Simulation summary

Calculations on CrNbB<sub>4</sub> in P6/mmm, No. 191 with r²SCAN yield a bulk elastic modulus of 251 GPa.
With r²SCAN, we obtain for Rh<sub>6</sub>MoMg in P4/mmm, No. 123 an imaginary dielectric function ε<sub>2</sub> (interband only) at 0.5 eV of 76, an imaginary dielectric function ε<sub>2</sub> (interband only) at 0.75 eV of 65, an imaginary dielectric function ε<sub>2</sub> (interband only) at 1 eV of 64, an imaginary dielectric function ε<sub>2</sub> (interband only) at 1.25 eV of 64, an imaginary dielectric function ε<sub>2</sub> (interband only) at 1.5 eV of 65 and an imaginary dielectric function ε<sub>2</sub> (interband only) at 2 eV of 44.
With r2SCAN+rVV10, we obtain for a LiCl(100) [Fm-3m]/MgS(100) [Fm-3m] junction a work of separation of 0.831 J m⁻², a shortest distance across the interface of 2.51 angstrom and a dipole potential step across the interface of -0.615 eV.
Calculations on Yb<sub>6</sub>TeO<sub>12</sub> in R-3, No. 148 with r²SCAN yield an Yb 5d electron count per atom (filled states) of 1.1, a band center ε_5d − E<sub>VBM</sub> of occupied Yb states of -3.25 eV, an Yb 4f electron count per atom (filled states) of 13.1, a band center ε_4f − E<sub>VBM</sub> of occupied Yb states of -1.36 eV, a Te 5s electron count per atom (filled states) of 0.7 and a band center ε_5s − E<sub>VBM</sub> of occupied Te states of -10.03 eV.
Calculations on InP(001) contacted by GdSi with r²SCAN yield an interfacial energy per unit area (γ<sub>int</sub>) of -0.32 J m⁻².
With r2SCAN+rVV10, we obtain for a SrTl(100) [Pm-3m]/CuPN<sub>2</sub>(110) [I-42d] junction, fit 3 (remark: this method failed a lab check: work of separation) a work of separation of 2.39 J m⁻².
With HSE06, we obtain for alpha-NbO2 in I41/a (+0.5% biaxial strain in the (001) plane) a calculated minimum direct band gap of 1.585 eV, an energy relative to the unstrained structure of 0.634 meV/atom and a mean in-plane stress σ<sub>∥</sub> (positive = tensile) of 1.794 GPa.
With r2SCAN with HSE06 band edges, we obtain for Zr<sub>Sc</sub> in ScY<sub>3</sub>O<sub>6</sub> in R-3, No. 148 (Wyckoff site 3b, x = 0, y = 0, z = 0.5) a zero-phonon line energy E<sub>ZPL</sub> for capture of a hole by the defect with charge 0 of 5.24 eV, a Franck–Condon shift for hole capture at charge 0 of 1.46 eV, an average phonon energy for hole capture in charge state 0 of 52 meV, a lower bound on the HR factor for hole capture at charge 0 of 28.3 and a peak emission energy E<sub>em</sub> for hole capture at charge 0 (if radiative) of 3.78 eV.